Calculated properties

r2SCAN+U shifted to the HSE06 gap predicts that TlAc2CoO6 (P4mm) has a calculated onset above band gap of 0.21 eV, an onset of direct absorption at 10 per μm of 3.01 eV, a direct absorption at 589 nm of 0.00 per μm and an efficiency of an ideal solar cell 0.5 μm thick by direct absorption of 8.3 %. r2SCAN shifted to the HSE06 gap gives Na2SiAs2 (Ibam) a calculated onset above band gap of 0.73 eV, an onset of direct absorption at 10 per μm of 2.39 eV, a direct absorption at 589 nm of 2.5 per μm and an efficiency of an ideal solar cell 0.5 μm thick by direct absorption of 14.3 %. r2SCAN+rVV10 shifted to the HSE06 gap gives C12H8BrF3N2O3 (P-1) a calculated onset above band gap of 0.03 eV, an onset of direct absorption at 10 per μm of 3.06 eV, a direct absorption at 589 nm of 0.00 per μm and an efficiency of an ideal solar cell 0.5 μm thick by direct absorption of 3.3 %. r2SCAN+rVV10 shifted to the HSE06 gap predicts that C15H14CuIN6O2 (P-1) has a calculated onset above band gap of 0.05 eV, a direct absorption at 589 nm of 0.00 per μm and an efficiency of an ideal solar cell 0.5 μm thick by direct absorption of 8.9 %. r2SCAN shifted to the HSE06 gap predicts that BaNb(BO3)2 (R-3) has a calculated onset above band gap of 0.20 eV, an onset of direct absorption at 10 per μm of 2.15 eV, a direct absorption at 589 nm of 2.2 per μm and an efficiency of an ideal solar cell 0.5 μm thick by direct absorption of 16.8 %. r2SCAN+rVV10 shifted to the HSE06 gap predicts that RbSb2Se4 (P-1) has a calculated onset above band gap of 0.40 eV, an onset of direct absorption at 10 per μm of 2.16 eV, a direct absorption at 589 nm of 8.1 per μm and an efficiency of an ideal solar cell 0.5 μm thick by direct absorption of 17.3 %. r2SCAN+U+rVV10 shifted to the HSE06 gap gives HgTiCl3 (P-1) a calculated onset above band gap of 0.91 eV, an onset of direct absorption at 10 per μm of 4.01 eV, a direct absorption at 589 nm of 4.1 per μm and an efficiency of an ideal solar cell 0.5 μm thick by direct absorption of 9.3 %. r2SCAN shifted to the HSE06 gap predicts that Cs2NaPu3O12 (R-3m) has a calculated onset above band gap of 0.43 eV, an onset of direct absorption at 10 per μm of 3.02 eV, a direct absorption at 589 nm of 0.00 per μm and an efficiency of an ideal solar cell 0.5 μm thick by direct absorption of 6.1 %.